## orthorhombic Mo5 Nb1 Ti1(100) surface in Fmm2, thickness t = 7.9 Å
DFT (r2SCAN) results
work function: 3.80 eV

## monoclinic As2 S2 Se1 in P2₁/c
r2SCAN + spin-orbit coupling results
remark: The undoped crystal's own electrons and holes change the coefficient by 10 μV/K or more up to 10¹⁸ per cm³ at 900 K, and the second set's often at heavier doping and lower temperature too. Those values hang on the gap, and on giving electrons and holes the same relaxation time. r2SCAN usually makes a gap too narrow. HSE06 gives these bands a gap of 1.80 eV
undoped Seebeck coefficient with scattering by density of states (600 K): -819 μV/K
undoped Seebeck coefficient with scattering by density of states (900 K): -624 μV/K

## α-trizinc bis(orthophosphate), hole carriers
HSE06 + spin-orbit coupling results
Seebeck coefficient at 900 K (doping 1e+18 per cm³): 820 μV/K
Seebeck coefficient at 900 K (doping 1e+19 per cm³): 621 μV/K
Seebeck coefficient at 900 K (doping 1e+20 per cm³): 423 μV/K
Seebeck coefficient at 900 K (doping 1e+21 per cm³): 230 μV/K

## orthorhombic Ca2 Sr1 Zn2 in Cmmm
DFT (r2SCAN) results
resistivity at 300 K of a square wire 8 nm wide in r2SCAN, with any correction for spin-orbit coupling: 20.5 μΩ cm
Drude lifetime of the electrons at 300 K: 12.95 fs
phonon-limited resistivity at 77 K by Ziman's formula in r2SCAN, with any correction for spin-orbit coupling: 4.09 μΩ cm
plasma energy in r2SCAN: 4.29 eV
rise of the phonon-limited resistivity with temperature at 300 K in r2SCAN, with any correction for spin-orbit coupling: 0.347 % per K
ratio of the highest to the lowest resistivity by direction in r2SCAN, with any correction for spin-orbit coupling: 2.84

## HfSe₂ monolayer/Al(111) interface
r2SCAN+rVV10 results
unrelaxed work of separation: 0.480 J/m²
spacing: 2.963 Å
work function of the contact: 4.051 eV

## triclinic Mg2 Mn1 O6 Ta1 in P1, 600 K
r2SCAN+U results
frequency below which heat is carried in 100 nm grains (50%): 83 cm-1
frequency below which heat is carried in 100 nm grains (90%): 307 cm-1

## rhombohedral O12 W1 Y6 in R3̄
Boltzmann equation in r2SCAN results
share of the lattice thermal conductivity that is tunnelling between modes at 300 K by the Boltzmann equation in r2SCAN: 11.86 %
ratio of the lattice thermal conductivity in r2SCAN at 300 K in the best direction to that in the worst: 1.3
lattice thermal conductivity in r2SCAN at 300 K in the worst direction: 4.06 W/(m K)
mean width of the phonons, as a share of their frequency, in r2SCAN at 300 K: 2.5 %
mean lattice thermal conductivity at 300 K by the Boltzmann equation in r2SCAN: 4.51 W/(m K)

## orthorhombic Ge3 Pb1 Si1 in Imm2, -1.5% strain applied along the [010] axis
DFT (r2SCAN) results
volume: 25.3 Å³/atom

## orthorhombic Cu1 I2 Rb3 in Immm, biaxially strained by +1.5% in the (001) plane
DFT-PBEsol results
remark: without LO-TO splitting
highest zone-center phonon: 78 cm-1

## monoclinic C₁₂H₁₈BrNO₃ in P2₁
r2SCAN+rVV10 shifted to the HSE06 gap results
refractive index at long wavelengths: 1.67
electronic permittivity: 2.79
refractive index at 589 nm: 1.70
birefringence at long wavelengths: 0.100
birefringence at 589 nm: 0.117
Abbe number: 30

## orthorhombic Ba1 Pd1 Zn3 in Cmcm
DFT (r2SCAN) results
states at the Fermi level: 0.35 per eV per atom

## AsPO5 in C2/c, holes
r2SCAN + spin-orbit coupling results
highest power factor over relaxation time (300 K): 16 ×10¹⁰ W/(m K² s)
highest power factor over relaxation time (600 K): 25 ×10¹⁰ W/(m K² s)
highest power factor over relaxation time (900 K): 28 ×10¹⁰ W/(m K² s)

## tetragonal Hf3 Ni6 Si8 in P4/mmm
DFT (r2SCAN) results
magnetic moment: 0.00 μB/atom

## tetragonal Ca2 Mg1 Pt3 Zn4 in P4̄m2
DFT (r2SCAN) results
reflectance (450 nm): 57 %
reflectance (550 nm): 67 %
reflectance (633 nm): 65 %
reflectance (650 nm): 65 %

## monoclinic N3 P1 Si1 in Cc
DFT (r2SCAN) results
elastic constant (C44): 75.6 GPa
elastic constant (C55): 151 GPa
elastic constant (C66): 89.0 GPa
elastic constant (C15): -2.8 GPa
elastic constant (C25): -2.6 GPa
elastic constant (C35): 1.0 GPa

## cubic Cu1 Ni1 Sc1 Zn1 in F4̄3m
DFT (r2SCAN) results
formation energy: -0.31 eV/atom

## Al5PtNi2 in I4/mmm
DFT (r2SCAN) results
bulk modulus: 160 GPa

## β-cupric pyrophosphate(110) surface in C2/m, O termination above O and Cu, from the bulk band edges
hybrid DFT (HSE06) results
surface ionization energy: 8.01 eV

## tetragonal Mg2 Sc1 Y1 in P4/mmm
DFT (r2SCAN) results
plasma frequency: 3.75 eV
rms Fermi velocity: 3.78 ×10⁵ m/s
resistivity times mean free path: 14.5 ×10⁻¹⁶ Ω m²
lowest plasma frequency: 3.58 eV
highest plasma frequency: 3.84 eV
resistivity times mean free path along best axis: 14.2 ×10⁻¹⁶ Ω m²

## wurtz-stannite CZSiS, Ta_{Zn} center, 1 of 4 replaced
CAM-B3LYP results
theoretical gap between filled and empty levels: 3.552 eV
net spin moment of the cell: 1 μB
largest spin moment on one atom: 0.568 μB

## tetragonal B2 Fe2 Tb1 in I4/mmm
DFT-PBEsol results
lowest optical phonon at the zone centre (negative if imaginary): 140.5 cm⁻¹

## tetragonal Al1 Fe2 Ga1 Mn2 Ti2 in P4̄m2
DFT (r2SCAN) results
bulk modulus: 109 GPa

## amorphous InGaZnO4, Re on Ga's site, mean over sites, Fermi level at the valence band's top, against hcp Re and α-Ga
DFT (r2SCAN) results
remark: the same calculation in HSE06 failed its lab check; a learned potential made the glass; only 2 of 6 sites gave a value
formation energy (charge -1): 6.39 eV

## monoclinic Ge4 La3 Pt2 in C2/m
DFT (r2SCAN) results
mean interband ε2 from 800 to 2500 nm: 34